With a calculation of effective masses (r²SCAN on HSE06's structure, without spin-orbit coupling), we obtain for spinel Ga2MgO4 [Fd-3m] a mean hole mass of 3.05 mₑ, a density-of-states mass of the electrons of 0.31 mₑ, an electron mass in the lightest direction of 0.31 mₑ, an electron mass in the heaviest direction of 0.31 mₑ, an electrons' distance to the next band at their edge of 2.86 eV and a density-of-states mass of the holes of 8.27 mₑ.
Calculations on HoThSbO2 [I4mm] with r2SCAN yield a formation energy of -3.05 eV/atom.
With HSE06, we obtain for Sc2TlO3Cl3 [P-3m1] a calculated band gap of 2.32 eV.
Calculations on graphite (C) [P63/mmc] (+0.5% biaxial strain in the (0001) plane) with rev-vdW-DF2 yield a strain normal to the (0001) plane of 0.070 %.
With PBEsol+DMFT at 600 K, we obtain for V2TiO6 [Pmn2_1] (double counting: following, kelvin: 600) a magnetic ions' share of the states at the poorer edge of that gap of 81 %.
With HSE06, we obtain for InCuSi2As4 [I-4] a calculated least direct gap of 1.38 eV.
Calculations on β-PtI2 with r²SCAN+rVV10 yield a volume of 32.4 Å³/atom.
Calculations on LiNi2Al4 [P4/mmm] with r2SCAN yield a resistivity at 300 K of 6.0 μΩ cm.
Calculations on the In4AsP3 structure under an imposed strain of +1.5% with PBEsol yield an energy above the binaries of 4.5 meV per atom.
Calculations on Hg2Pd2Ra [I4/mmm] with r2SCAN yield a volume of 25.3 Å³/atom.
With time-dependent r²SCAN, we obtain for beta-Si3N4 [P63/m] a main peak of electron energy loss by TDDFT of 24.3 eV.
With r2SCAN, we obtain for Ga4ZnP4S [Imm2] a formation energy of -0.59 eV/atom.